Formula	Space group	Case	Theory	Remark	Result
Cu3TeS2	C2/m	-	r2SCAN meta-GGA	-	intensity reflection coefficient at 450 nm 28 %; intensity reflection coefficient at 550 nm 39 %; intensity reflection coefficient at 633 nm 40 %; intensity reflection coefficient at 650 nm 40 %
Ba₃SiCl₂	Immm	-	HSE06 hybrid DFT	doubtful: it includes the strain energy of another functional's geometry	ΔEf -1.55 eV/atom
Rb₃InSb₂	Ibam	-	r²SCAN+rVV10	-	mean net atomic charge of Rb from Bader analysis 0.73 e; mean net atomic charge of In from Bader analysis 0.39 e; mean net atomic charge of Sb from Bader analysis -1.29 e
SrGeP2	I-42d	-	r2SCAN meta-GGA	-	atomic volume 24.3 Å^3/atom
Fr₂SrF₄	I4/mmm	-	r²SCAN with spin–orbit coupling	-	spin splitting ΔEVB 0.00 meV; VB spin-splitting coefficient α 0.00 eV Å; CB spin splitting 0.00 meV; conduction-band spin-splitting constant α 0.00 eV Å
Y₃TaO₇(100) on top of YAlO₃(100)	-	-	r²SCAN+rVV10 with HSE06 band edges	-	VBO (Y₃TaO₇ − YAlO₃) 0.432 eV; CBO (Y₃TaO₇ − YAlO₃) -1.86 eV
La2Sb4O8BrCl	I4/mmm	-	r2SCAN meta-GGA	-	atomic volume 17.0 Å^3/atom
Y₂Ti₂Ge₂C	I4/mmm	-	r2SCAN meta-GGA	-	magnetic polarization J 0.17 T; spin polarization ratio at the Fermi level 61 %
Sr5Sn3	I4/mcm	(001) surface, ending in half a plane of Sn over 2 Sr	r2SCAN meta-GGA	-	surface energy 0.67 J m⁻²
I-42d AgAlS2(101) on I4/mmm K2MgH4(001)	-	-	r²SCAN+rVV10	-	work of separation per unit area 0.68 J m⁻²; shortest film–substrate distance 1.62 Å; interface dipole Δ 2.57 eV
theta-aluminum oxide	-	Ga-vacancy pair (Ga_Al–V_O)	r2SCAN meta-GGA	-	association energy (Ga_Al[0] + V_O[0] → (Ga_Al-V_O)[0], energy cost of separating the pair) 1.37 eV; association energy (Ga_Al[0] + V_O[1-] → (Ga_Al-V_O)[1-], energy cost of separating the pair) 1.58 eV
CaZn₁₁Al	C2/m	-	r2SCAN meta-GGA	-	ΔEf -0.15 eV/atom
CsBe2SbCl8	R-3	-	r²SCAN+rVV10	-	energy separation between the two highest valence bands 0.16 eV
bixbyite indium(III) oxide	Ia3̄	vacancy-H pair (V_In–Hᵢ)	HSE06 hybrid DFT	the host may rearrange around v_In–H_i(+1)	charge-state transition level (1+/2-) referenced to the VBM 1.67 eV; charge-state transition level (1+/2-) under the CBM 0.93 eV
AlWO₄	C2/m	-	r²SCAN+U	-	Pugh's ratio B/G 1.73; P-wave velocity VP 7.82 km/s; transverse speed of sound 4.47 km/s; average sound velocity 4.97 km/s; Debye temperature TD 688 K; κph,min 2.0 W/m-K
Ca(110) on a rhombohedral LaAlO₃(101̄4) substrate	-	-	r²SCAN+rVV10 with HSE06 band edges	this method failed a lab check: a barrier's change between two metals on one substrate	electron injection barrier 0.83 eV; hole injection barrier 4.41 eV